| formula | symmetry | functional | remark | result |
|---|---|---|---|---|
| CsCuCd3Te4 | Cm | r2SCAN+rVV10 | - | unit cell volume 611.6 Å³; number of atoms in the cell 18; volume per atom 33.98 Å³ |
| magnesium cadmium zinc sulfide (MgCdZn$_2$S$_4$) | No. 119 | r2SCAN meta-GGA | - | unit cell volume (16 atoms) 283.6 Å³; volume per atom 17.73 Å³ |
| CaTb2S4 | I-42d | r2SCAN meta-GGA | - | volume of the conventional unit cell 591.1 Å³; number of atoms in the cell 28 |
| zinc manganese molybdenum oxide (ZnMnMo$_4$O$_8$) | No. 216 | r2SCAN+U | - | volume of the unit cell 688.2 Å³; number of atoms in the cell 56; volume per atom 12.29 Å³ |
| ScSbTe$_3$ | No. 62 | HSE06+D3 | - | unit cell volume (Z = 4) 600.8 Å³; volume per atom 30.04 Å³ |
| niobium oxide (NbO$_2$) | No. 63 | r2SCAN meta-GGA | - | unit cell volume (Z = 8) 325.4 Å³; volume per atom 13.56 Å³ |
| calcium zinc germanide (Ca$_2$ZnGe$_3$) | No. 194 | r2SCAN meta-GGA | - | unit cell volume (Z = 2) 267.0 Å³; volume per atom 22.25 Å³ |
| B20 FeSi | - | LAK | - | cell volume (Z = 4) 87.36 Å³ |
| NaCuAs$_2$O$_6$ | No. 146 | r2SCAN meta-GGA | - | unit cell volume (hexagonal axes, Z = 3) 340.8 Å³ |
| CsSc$_9$In$_8$Hf$_3$Se$_{24}$ | No. 166 | r2SCAN+rVV10 | - | unit cell volume (hexagonal axes, Z = 3) 3721 Å³; volume per atom 27.56 Å³ |
| UCu$_2$P$_2$O$_{10}$ | No. 12 | r2SCAN meta-GGA | - | unit cell volume 392.0 Å³; number of atoms in the cell 30; volume per atom 13.07 Å³ |
| Ag6CdAl | P4/mmm | HSE06 hybrid DFT | - | volume of the conventional unit cell (Z = 1) 141.5 Å³; volume per atom 17.69 Å³ |
| Zr2AlO | P63/mmc | HSE06 hybrid DFT | - | unit cell volume (8 atoms) 126.8 Å³ |
| Ac$_6$CoInGa intermetallic | No. 71 | r2SCAN meta-GGA | - | cell volume V 1302 Å³; number of atoms in the cell 36 |
| TaRh$_2$ intermetallic | No. 63 | optB88-vdW | - | conventional cell volume (12 atoms) 183.4 Å³ |
| YCoGa$_5$ intermetallic | No. 123 | HSE06 hybrid DFT | - | volume of the unit cell (Z = 1) 118.6 Å³ |
| antiperovskite Ca3SnO | Pm-3m | MACE-MPA-0 (machine-learned potential) | - | cell volume V (Z = 1) 115.5 Å³ |
| bismuth indium selenide (Bi$_3$InSe$_6$) | No. 160 | r2SCAN+rVV10 | - | unit cell volume (hexagonal axes, Z = 3) 843.6 Å³ |
| Re$_3$Co intermetallic | No. 194 | r2SCAN meta-GGA | - | cell volume 108.3 Å³; number of formula units Z 2 |
| silver thallium selenide (AgTlSe$_2$) | No. 12 | HSE06 hybrid DFT | doubtful: this method may have relaxed the cell to another structure than the given one | cell volume V (Z = 2) 191.3 Å³ |
| lanthanum rhodium palladium germanide (LaRhPdGe$_2$) | No. 129 | r2SCAN meta-GGA | - | conventional cell volume (10 atoms) 190.9 Å³; volume per atom 19.09 Å³ |
| MoMnCo6 | P-6m2 | DFT (PBEsol) | doubtful | cell volume 85.48 Å³; number of formula units Z 1 |
| lanthanum cadmium silicide (LaCdSi) | No. 63 | HSE06 hybrid DFT | - | unit cell volume 300.0 Å³; number of atoms in the cell 12 |
| cesium rubidium thallium chloride (CsRbTl$_2$Cl$_6$) | No. 216 | DFT (PBEsol) | - | unit cell volume 1338 Å³; number of formula units Z 4 |
| YHg | Pm-3m | PET-OMAD-S (machine-learned potential) | - | volume of the conventional unit cell (2 atoms) 49.18 Å³ |
| AuAl3 | P63/mmc | PET-OMat-S (machine-learned potential) | - | unit cell volume (Z = 2) 145.6 Å³; volume per atom 18.20 Å³ |
| AlPt2Si2 | C2/m | SOGGA11 | - | unit cell volume (10 atoms) 162.8 Å³ |
| HfTiO4 | I41/amd | DFT (PBEsol) | - | cell volume V (24 atoms) 287.3 Å³ |
| BeAl$_2$SiP$_4$ | No. 82 | HSE06 hybrid DFT | - | unit cell volume (Z = 2) 295.5 Å³; volume per atom 18.47 Å³ |
| gold gallium chloride (AuGaCl$_4$) | No. 12 | MACE-MPA-0+D3(BJ) (machine-learned potential) | - | cell volume V 302.6 Å³; number of atoms in the cell 12; volume per atom 25.22 Å³ |
| Co2PtPdNi4 | Pmmm | MACE-MPA-0 (machine-learned potential) | - | unit cell volume (Z = 1) 97.96 Å³ |
| chromium titanium oxide (Cr$_2$TiO$_7$) | No. 5 | r2SCAN+U | - | volume of the conventional unit cell 278.4 Å³; number of atoms in the cell 20; volume per atom 13.92 Å³ |